Sr2FeAlO6 in Fm-3m
functional: r2SCAN+U
rigidity modulus: 113 GPa
E-modulus: 276 GPa

KYb(NH2)4 in C2/c
functional: r²SCAN
modulus of the Yb atomic spin moment with SO coupling: 0.82 μ_B
total ms (with SOC): 0.92 μB per formula unit

LiScRhSb in F-43m
functional: BLYP
second-order elastic constant C44: 59.14 GPa
Poisson's ratio νH in the Hill approximation: 0.320
polycrystalline longitudinal sound velocity: 4.876 km/s
transverse acoustic velocity vT in polycrystalline form: 2.509 km/s
θD from elastic constants: 321.6 K

C13H16Ru in P-1
functional: r2SCAN+D3(BJ)
remark: without LO-TO splitting
maximum zone-center phonon frequency (no LO-TO splitting): 3198 cm^-1

LaY2Al3 in P4/mmm
functional: r²SCAN
average atomic basin volume of lanthanum from Bader analysis: 25.2 Å³
average atomic basin volume of yttrium from Bader analysis: 17.8 Å³
average atomic basin volume of aluminum from Bader analysis: 29.3 Å³

CsLiUP2S8 in R-3c
functional: r2SCAN+rVV10
modulus of the U atomic spin moment with SO coupling: 1.81 μ_B

ScNbPd14 in P4/mmm, neutral Pd vacancy defect (Vac(Pd)) (site 4 of 5), vs. pure elements, 32 atoms/cell
functional: HSE06
remark: doubtful: it includes the strain energy of another functional's geometry
formation energy: 1.55 eV

wadeite-type Tl2TiSi3O9
functional: r²SCAN
shortest Si–O bond length: 1.60 Å
shortest Ti–O bond length: 1.96 Å
shortest Tl–O bond length: 2.88 Å

Pb3SnO6 in R-3, uniaxial strain ε = +1% along [11-20]
functional: r²SCAN
lowest optical-branch frequency at the BZ center (negative for an imaginary mode): 62.11 cm^-1
mean electronic dielectric constant ε∞: 6.488
direction-averaged n(0): 2.547

Hf-La-Al-Ti-O glass (cation ratio Hf:La:Al:Ti = 54:24:11:11)
functional: r2SCAN+rVV10
remark: a learned potential made the glass; this method failed its lab check; its conductivities tend to be low
Allen-Feldman thermal conductivity at 300 K: 0.791 W/(m·K)
α(300 K): 0.329 mm²/s

RbVBP2O8(OH) in P21/c
functional: r2SCAN+U
boron electric field gradient (Vzz): -0.27 ×10²¹ V/m²
EFG asymmetry parameter η at the B site: 0.44
magnitude of the B quadrupole coupling constant: 0.267 MHz
highest pure quadrupole resonance frequency of boron: 0.138 MHz

Ca2PtRhO6 in C2/m
functional: r²SCAN
splitting between the top valence band and the next same-spin band: 0.29 eV

ZnAlPSe in R3m
functional: M05
calculated band gap Eg: 3.87 eV

Rb3Au7 in Cmmm
functional: HSE06 + spin-orbit coupling
intrinsic σ/τ at 300 K: 200 ×10¹⁸ per Ω m s
intrinsic σ/τ at 600 K: 200 ×10¹⁸ per Ω m s
intrinsic σ/τ at 900 K: 200 ×10¹⁸ per Ω m s

rhombohedral B(10-11) on top of orthorhombic Si2N2O(010)
functional: r2SCAN+rVV10
work of separation (WoS): 4.24 J/m2
shortest film–substrate distance: 1.46 Å

Tl2Rh2PuO6 in C2/m
functional: r²SCAN
modulus of the Pu atomic spin moment with SO coupling: 3.41 μ_B